Formula, Space group, Case, Method, Remark, Result
V3CP, Cmcm, dilute Ti solute, r²SCAN, it replaces V; with a chemical potential of -0.32 eV for the replaced atom, ΔH_sol (elemental solute reference) -0.89 eV
Ir2HfBa3O9, #194, -, r²SCAN, -, ρλ figure of merit along the worst transport axis 864 ×10⁻¹⁶ Ω m²
SnPd2LaSb, #129, -, r²SCAN, -, EFG V_zz (Sb) 4.57 ×10²¹ V/m²; η_Q(Sb) 0.00; magnitude of e²qQ/h at the Sb site 60.0 MHz; highest ν_NQR(Sb) 18.0 MHz
SnInBa2Te5, #36, -, r2SCAN+rVV10, -, n(Ba 5p) per atom summed over filled states 6.0; barycentre of the filled part of the Ba 5p band referenced to the Fermi energy -13.18 eV; n(In 5s) per atom summed over filled states 1.1; barycentre of the filled part of the In 5s band referenced to the Fermi energy -6.01 eV; n(In 5p) per atom summed over filled states 1.8; n(Sn 5s) per atom summed over filled states 1.7